CoVGe [P63/mmc], under biaxial strain of -2.4% in the (0001) plane; HSE06; calculated band gap Eg 0.00 eV
Y6GeSb3Se2 [C2/m]; r2SCAN+rVV10; N(EF) with SOC 0.19 per eV per atom
Li2C2O4 [P21/c], electrons; r2SCAN + SOC; 600 K Seebeck coefficient when doped to 1e+18 carriers per cubic centimeter -776 μV K⁻¹; 600 K Seebeck coefficient when doped to 1e+19 carriers per cubic centimeter -578 μV K⁻¹; 600 K Seebeck coefficient when doped to 1e+20 carriers per cubic centimeter -379 μV K⁻¹; 600 K Seebeck coefficient when doped to 1e+21 carriers per cubic centimeter -183 μV K⁻¹
Au6Ag5Mg [Cmmm]; r2SCAN; EFG tensor eigenvalue Vzz for Mg -0.36 ×10²¹ V/m²; magnesium electric field gradient (EFG) asymmetry parameter 0.82; unsigned quadrupole coupling constant (QCC) of Mg 1.74 MHz; Mg NQR frequency ν_NQR (highest line) 0.473 MHz